According to r²SCAN with spin–orbit coupling, p-type conduction in monoclinic ScAg$_5$F$_8$ (C2) (remark: The undoped crystal's own electrons and holes change the coefficient by 10 μV/K or more up to 10¹⁹ per cm³ at 900 K, and the second set's often at heavier doping and lower temperature too. Those values, of which some even have their sign reversed, hang on the gap, and on giving electrons and holes the same relaxation time. r2SCAN usually makes a gap too narrow. HSE06 gives these bands a gap of 2.71 eV; The holes are so heavy that they may hop rather than move in bands, which the calculation assumes) has a S (900 K, doping 1e+18 cm⁻³) of -332 μV/K, a S (900 K, doping 1e+19 cm⁻³) of 628 μV/K, a S (900 K, doping 1e+20 cm⁻³) of 468 μV/K and a S (900 K, doping 1e+21 cm⁻³) of 270 μV/K. At the r²SCAN+U+rVV10 level, NiTeF2 (R-3m) (remark: elastically unstable) shows a density of 5.00 g/cm3. According to r²SCAN+rVV10 with HSE06 band edges, a substitutional Ge impurity at the In site ($\mathrm{Ge_{In}}$) in zinc-blende InAs has a (+/0) charge transition level above the VBM of 0.42 eV and a (+/0) charge transition level below the CBM of 0.00 eV. At the r2SCAN meta-GGA level, monoclinic Ta$_2$ScLuO$_8$ (P2) shows a transverse acoustic velocity v$_T$ in polycrystalline form of 2.947 km s⁻¹ and a Debye temperature derived from elastic moduli of 427.7 K.